According to DFT-PBEsol, a magnesium dopant on an indium site (site 2 of 5) in monoclinic GaIn5P3As3 (Pm) (1-in-10 replacement) has a substitutional energy of 0.03 eV. According to DFT-r2SCAN, orthorhombic AuTi2B2 (Cmmm) has a mean Bader charge on titanium atoms of 1.49 e, a mean Bader charge on gold atoms of -1.15 e and a mean Bader charge on boron atoms of -0.92 e. At the DFT-r2SCAN level, the Se 3d core level of Ge4TeSe3 (R3m) (reference: 2H-NbSe2, in space group 194) shows an E_B referred to the valence-band maximum (VBM) of 54.24 eV, a core-level binding energy shift of 1.14 eV, an initial-state term of the binding energy shift ΔE_B of 1.12 eV and a final-state contribution to the core-level shift of 0.02 eV. At the DFT-r2SCAN level, monoclinic AgYCa2S4 (P2/m) shows a band gap pressure coefficient of -52.7 meV/GPa, a computed V(dE_g/dV) of 3.56 eV, a computed direct band gap deformation potential ∂E_g,dir/∂ln V of 2.69 eV and a bulk modulus (K) of 67.5 GPa. At the DFT-r2SCAN level, FrPt(SO4)2 (P-1) shows a magnetic moment per atom of 0.00 μB per atom. At the DFT-r2SCAN level, orthorhombic RbC3O3N7 (Pca21) shows an electron density-of-states effective mass of 8.2 mₑ, a 300 K effective density of conduction-band states N_C of 5.9e+20 per cm³, a gap to the next-higher conduction band of 0.00 eV, a m_h of 11 mₑ, a valence-band density-of-states effective mass of 9.9 mₑ and an effective density of states in the valence band at room temperature of 7.8e+20 per cm³. According to DFT-r2SCAN, cubic Ti3ZrN4 (Pm-3m) has a real part of the relative permittivity at 633 nm of -8.6 and an ε″(633 nm) of 2.1. According to r²SCAN with HSE06 band edges, a tantalum dopant on an indium site in rhombohedral IGZO (ZnInGaO4) (R3m) (remark: further charges may be stable) has a charge-state transition level (+/2+) referenced to the VBM of 2.90 eV, a charge-state transition level (+/2+) under the CBM of 0.11 eV and a charge-state transition level (0/+) under the CBM of 0.03 eV. At the PBEsol+DMFT at 600 K with a fixed double counting level, tetragonal PdCr4 (I4/m) (double counting: fixed, bands: pbesol, kelvin: 600) shows a spectral weight on magnetic ions normalised to the total at the poorer edge of the DMFT energy gap, assigned 0 if there is no gap or a broad band sets it of 0.00 %. At the DFT-r2SCAN level, a substitutionally disordered alloy of Ba2V1.5As0.5O7 (P-1) shows a mixing energy of -1.3 meV/atom, a symmetric Margules parameter W of -0.039 eV per shared site, a volumetric mass density of 4.59 g/cm3 and a (V − V_Vegard)/V_Vegard of 0.0 %. According to DFT-HSE06, monoclinic InNaRb2Br4 (P2/m) has a computed E_g of 3.68 eV. At the DFT-r2SCAN level, tetragonal Pt9TaMg2 (P4/mmm) (remark: metallic, and in good metals electrons carry most of the heat) shows a B/G ratio of 2.26, a longitudinal sound velocity of 4.47 km s⁻¹, a speed of sound (transverse waves) of 2.36 km s⁻¹, an average sound velocity of 2.64 km s⁻¹, a θ_Debye of 316 K and a theoretical minimum κ_L of 0.83 W m-1 K-1. At the DFT-r2SCAN level, Au2GaAl (P21/c) shows a N(E_F) including spin-orbit coupling of 0.31 per eV per atom. According to HSE06 with spin–orbit coupling, negative charge carriers (e⁻) in hexagonal K3Ta3O12B2 (P-62m) has a highest power factor normalised by the relaxation time at room temperature with a Seebeck coefficient of magnitude no less than 100 microvolts per K of 3.6 ×10¹⁰ W/(m K² s). At the DFT-r2SCAN level, orthorhombic Li5SbS3I2 (Pnnm) shows a computed E_g^dir (with SOC) of 2.88 eV. At the r²SCAN with HSE06 band edges level, antisite silicon on the copper sublattice in monoclinic Cu2SiSe3 (Cc) (on the 4a site, fractional coordinates 0.01, 0.25, 0.5) (remark: further charges may be stable) shows a charge-state transition level (+/3+) referenced to the VBM of 0.23 eV, a charge-state transition level (+/3+) under the CBM of 1.16 eV, a charge-state transition level (-/+) referenced to the VBM of 0.88 eV and a charge-state transition level (-/+) under the CBM of 0.52 eV.